Computed values

self-consistent phonons (a learned potential corrected by r2SCAN+rVV10, on DFT's structure as the potential relaxed it when warm) gives SiSeS in P21/c (temperature: 20) a vibrational entropy at 20 K by SCPH in a potential corrected to r2SCAN of 1.5 J/(mol K).